| Crystal | Symmetry | System | Theory | Remark | Result | measured |
|---|---|---|---|---|---|---|
| WSe$_{0.222}$S$_{1.778}$ | P6$_3$/mmc, No. 194 | disordered solid solution | HSE | - | computed E$_{gap}$ with SO coupling 1.52 eV; smallest vertical energy gap at the Brillouin-zone points calculated 2.20 eV; computed band gap bowing parameter -0.02 eV | - |
| rhodium tin antimonide (Rh$_2$SnSb) | Pmn2$_1$, No. 31 | - | r²SCAN | - | computed E$_{gap}$ with SO coupling 0.00 eV | - |
| strontium magnesium gold germanide (SrMgAu$_2$Ge) | Imm2, No. 44 | - | r²SCAN | - | computed E$_{gap}$ with SO coupling 0.00 eV | - |
| Bi3FeMo2O12 | C2/c | - | HSE | - | computed E$_{gap}$ with SO coupling 3.43 eV | - |
| lanthanum gold germanide (La$_3$Au$_2$Ge$_4$) | C2/m, No. 12 | - | r²SCAN | - | computed E$_{gap}$ with SO coupling 0.00 eV | - |
| Nb5Si2Sb | I4/mcm | - | r²SCAN | - | computed E$_{gap}$ with SO coupling 0.00 eV | - |
| indium selenide (In$_3$Se$_2$) | Fdd2, No. 43 | - | HSE | - | computed E$_{gap}$ with SO coupling 0.00 eV | - |
| Cr$_2$Pd$_6$Pt intermetallic | Fmmm, No. 69 | - | r²SCAN | - | computed E$_{gap}$ with SO coupling 0.00 eV | - |
| Ba$_2$ZnSbTe$_5$ | Cmc2$_1$, No. 36 | - | HSE | - | computed E$_{gap}$ with SO coupling 0.00 eV | - |
| VRhIr$_2$ intermetallic | Cmcm, No. 63 | - | r²SCAN | - | computed E$_{gap}$ with SO coupling 0.00 eV | - |
| ZrVIr intermetallic | Amm2, No. 38 | - | r²SCAN | - | computed E$_{gap}$ with SO coupling 0.00 eV | - |
| La$_3$PdPt$_2$In$_3$ intermetallic | P$\bar{6}$2m, No. 189 | - | r²SCAN | - | computed E$_{gap}$ with SO coupling 0.00 eV | - |
| AlNb0.75Ta0.25O4 | C2/m | random alloy | HSE | - | computed E$_{gap}$ with SO coupling 5.19 eV; computed E$_g$ (direct) 5.46 eV; computed band gap bowing parameter 0.52 eV | - |
| Cd$_{0.125}$Ge$_{0.875}$Se | Pnma, No. 62 | disordered solid solution | HSE | The cell didn't keep the structure that is given, since its atoms moved up to 1.0 Å from their sites, the atoms of one kind of site moved 0.71 Å together and it was strained by 10%, so its values are those of a distorted form | computed E$_{gap}$ with SO coupling 1.17 eV | - |
| hafnium zirconium palladium antimonide (Hf$_2$ZrPd$_4$Sb$_4$) | Pm, No. 6 | - | HSE | - | computed E$_{gap}$ with SO coupling 0.00 eV | - |
| TiPTe | Immm | - | HSE | - | computed E$_{gap}$ with SO coupling 0.00 eV | - |
| SrMgSn intermetallic | P6$_3$/mmc, No. 194 | - | HSE | - | computed E$_{gap}$ with SO coupling 0.00 eV | - |
| Pa2IrS6 | P21/c | - | r²SCAN | - | computed E$_{gap}$ with SO coupling 0.00 eV | - |
| Ni$_2$Ir intermetallic | Cmcm, No. 63 | - | r²SCAN | - | computed E$_{gap}$ with SO coupling 0.00 eV | - |
| calcium gold indium germanide (Ca$_2$Au$_4$InGe$_3$) | P$\bar{4}$m2, No. 115 | - | r²SCAN | - | computed E$_{gap}$ with SO coupling 0.00 eV | - |
| In3Ga3Sn | R-3 | - | r²SCAN | - | computed E$_{gap}$ with SO coupling 0.00 eV | - |
| Co$_2$Sn$_5$ intermetallic | C2/c, No. 15 | - | r²SCAN | - | computed E$_{gap}$ with SO coupling 0.00 eV | - |
| Ta2PdSe2S4 | C2/m | - | r2SCAN+rVV10 | - | computed E$_{gap}$ with SO coupling 0.00 eV | - |
| UCr5P3 | P21/m | - | r²SCAN | - | computed E$_{gap}$ with SO coupling 0.00 eV | - |
| TaMo$_4$ intermetallic | I4/mmm, No. 139 | - | r²SCAN | - | computed E$_{gap}$ with SO coupling 0.00 eV | - |
| NbV$_4$W$_3$ intermetallic | Pmmm, No. 47 | - | r²SCAN | - | computed E$_{gap}$ with SO coupling 0.00 eV | - |
| Sr$_2$MgSn intermetallic | Fm$\bar{3}$m, No. 225 | - | HSE | - | computed E$_{gap}$ with SO coupling 0.00 eV | - |
| copper zinc tungsten oxide (Cu$_3$ZnW$_4$O$_{16}$) | P1, No. 1 | - | HSE | - | computed E$_{gap}$ with SO coupling 3.38 eV | - |
| barium palladium bismuth antimonide (BaPdBiSb) | Cmcm, No. 63 | - | r2SCAN+rVV10 | - | computed E$_{gap}$ with SO coupling 0.00 eV | - |
| zirconium nickel tin | P6$_3$mc, No. 186 | - | r²SCAN | - | computed E$_{gap}$ with SO coupling 0.00 eV | ZrNiSn (half-Heusler, F-43m): band gap 0.66 eV (single crystal, ARPES) |
| MoPt$_3$ intermetallic | Pmmn, No. 59 | - | r²SCAN | - | computed E$_{gap}$ with SO coupling 0.00 eV | - |
| CaNi$_4$Ir intermetallic | Cmmm, No. 65 | - | r²SCAN | - | computed E$_{gap}$ with SO coupling 0.00 eV | - |